A15 Mo3Si (Pm-3n); r2SCAN; magnetic moment 0.00 μB per formula unit
BFe6Ga2 (Fm-3m); r2SCAN; magnetic moment 14.7 μB per formula unit
KCuNpS3 (Cmcm); HSE06 (remark: the magnetic order is undecided); magnetic moment 3.0 μB/formula unit
Ba4Fe3O12Ti (P3m1); r2SCAN (remark: the magnetic order is undecided); total magnetic moment 4.0 μB/formula unit
CaClNSr (P21/m); r2SCAN+rVV10; magnetic moment 0.00 μB per formula unit
EuBi(BO3)2 (R-3); r2SCAN (remark: the magnetic order is undecided); net moment per formula unit 6.0 μB
gamma′-Fe4N (Pm-3m); AM05; total magnetic moment per formula unit 7.24 μB
Fe2Pt3Ni3 (Cmmm); PBE (remark: another spin order may be lower); total magnetic moment 9.63 μB per formula unit
GeLiMgPt (F-43m); r2SCAN; total magnetic moment 0.00 μB per formula unit
Al3GaNb4Ru4Ti4 (P-43m); optB88-vdW (remark: another spin order may be lower); net magnetic moment per f.u. 6.61 μ_B
LuN2V (P63/mmc); r2SCAN; magnetic moment per formula unit 0.00 μB
BLi8Sn (R-3m); PBE; net moment per formula unit 0.00 μB
AuCs2F6Na (P4/mmm); r2SCAN+rVV10; total spin moment 0.00 μB per formula unit
IrMoO4 (P2/c); r2SCAN+U; total spin moment 1.00 μB per formula unit
CrFe2MnO6 (P21/m); r2SCAN (remark: another spin order may be lower); total spin moment per formula unit 1.02 μB
Co3Li3Ni6Sn8Ti8 (R3m); r2SCAN+rVV10; magnetic moment per formula unit 0.00 μB
GeTe4Y (Cmc21); r2SCAN+rVV10; net moment per formula unit 0.00 μB
CInV2 (P63/mmc); r2SCAN; total magnetic moment 0.00 μB/formula unit
La6RuIn2 (P-62m); r2SCAN; magnetic moment 1.43 μB/formula unit
CaUO4 (Cmmm); r2SCAN; magnetic moment 0.00 μB per formula unit
Mo3Co4Sn2 (P-3m1); HISS (remark: another spin order may be lower); total spin moment 7.74 μB per formula unit
MgNi2Sb (Fm-3m); r2SCAN; total magnetic moment per formula unit 0.00 μB
IrMoO5 (Cc); r2SCAN+rVV10 (remark: the magnetic order is undecided); magnetic moment 0.08 μB per formula unit
CoNbTi4 (P4/mmm); HSEsol; total spin moment per formula unit 0.70 μB